Calculated properties

DFT-r2SCAN run on Zr6GaSn2 intermetallic (space group P-62m) finished: elastic constant (C11) = 204 GPa, elastic constant (C12) = 74.0 GPa, elastic constant (C13) = 79.2 GPa, elastic constant (C33) = 155 GPa, elastic constant (C44) = 75.2 GPa
r2SCAN+rVV10 and r2SCAN run on Ba3ThSe7 (barium thorium selenide) (space group Imm2) finished: elastic constant (C11) = 80.9 GPa, elastic constant (C12) = 18.7 GPa, elastic constant (C13) = 36.8 GPa, elastic constant (C22) = 84.4 GPa, elastic constant (C23) = 23.4 GPa, elastic constant (C33) = 73.0 GPa
r2SCAN+rVV10 run on C12H10Br4 (space group P-1) finished: elastic constant (C45) = 1.1 GPa, elastic constant (C46) = 0.0 GPa, elastic constant (C56) = -0.1 GPa
DFT-r2SCAN run on Ca2Zn2Al3 intermetallic (space group C2/m) finished: elastic constant (C11) = 104 GPa, elastic constant (C12) = 24.7 GPa, elastic constant (C13) = 30.6 GPa, elastic constant (C22) = 108 GPa, elastic constant (C23) = 36.8 GPa, elastic constant (C33) = 105 GPa
r2SCAN+rVV10 run on calcioaravaipaite (Ca2PbAlF9) finished: elastic constant (C45) = -6.0 GPa, elastic constant (C46) = 3.9 GPa, elastic constant (C56) = -4.4 GPa
DFT-r2SCAN run on Ca2MgAgN (calcium magnesium silver nitride) (space group P4/mmm) finished: elastic constant (C11) = 110 GPa, elastic constant (C12) = 23.6 GPa, elastic constant (C13) = 38.3 GPa, elastic constant (C33) = 119 GPa, elastic constant (C44) = 30.1 GPa, elastic constant (C66) = 27.2 GPa
r2SCAN+rVV10 run on AuPS4 (space group P-1) finished: elastic constant (C24) = 15.0 GPa, elastic constant (C25) = -13.6 GPa, elastic constant (C26) = -13.5 GPa, elastic constant (C34) = 14.2 GPa, elastic constant (C35) = -15.3 GPa, elastic constant (C36) = -13.8 GPa
DFT-r2SCAN run on α-nickel sulphide finished: elastic constant (C11) = 194 GPa, elastic constant (C12) = 79.9 GPa, elastic constant (C13) = 72.6 GPa, elastic constant (C33) = 180 GPa, elastic constant (C44) = 43.5 GPa
DFT-r2SCAN run on Sc3HfTi2N6 (scandium hafnium titanium nitride) (space group C2/m) finished: elastic constant (C46) = 7.1 GPa
r2SCAN+rVV10 run on C4H8CuN4O8 (space group C2/c) finished: elastic constant (C44) = 19.7 GPa, elastic constant (C55) = 20.5 GPa, elastic constant (C66) = 11.4 GPa, elastic constant (C15) = 11.2 GPa, elastic constant (C25) = -3.4 GPa, elastic constant (C35) = -0.1 GPa
DFT-r2SCAN run on Ba2SrAl2Si2 (barium strontium aluminum silicide) (space group Immm) finished: elastic constant (C11) = 104 GPa, elastic constant (C12) = 14.7 GPa, elastic constant (C13) = 18.5 GPa, elastic constant (C22) = 64.4 GPa, elastic constant (C23) = 21.0 GPa, elastic constant (C33) = 64.2 GPa
r2SCAN+U run on SrCr2(SeO3)4 (space group P2/m) finished: elastic constant (C46) = -2.6 GPa
DFT-r2SCAN run on Ag3Sn intermetallic (space group P6_3/mmc) finished: elastic constant (C11) = 114 GPa, elastic constant (C12) = 74.1 GPa, elastic constant (C13) = 73.6 GPa, elastic constant (C33) = 130 GPa, elastic constant (C44) = 28.7 GPa
DFT-r2SCAN run on SrNiSi (strontium nickel silicide) (space group P2_1/c) finished: elastic constant (C11) = 81.4 GPa, elastic constant (C12) = 25.4 GPa, elastic constant (C13) = 40.8 GPa, elastic constant (C22) = 75.2 GPa, elastic constant (C23) = 45.4 GPa, elastic constant (C33) = 111 GPa
r2SCAN+rVV10 run on C11H14Cl2O (space group P21) finished: elastic constant (C44) = 6.5 GPa, elastic constant (C55) = 5.1 GPa, elastic constant (C66) = 7.5 GPa, elastic constant (C15) = 0.7 GPa, elastic constant (C25) = -0.4 GPa, elastic constant (C35) = 4.4 GPa
DFT-r2SCAN run on SrTi(AsO4)2 (space group C2/m) finished: elastic constant (C44) = 56.0 GPa, elastic constant (C55) = 42.2 GPa, elastic constant (C66) = 44.7 GPa, elastic constant (C15) = -20.5 GPa, elastic constant (C25) = -19.1 GPa, elastic constant (C35) = -12.2 GPa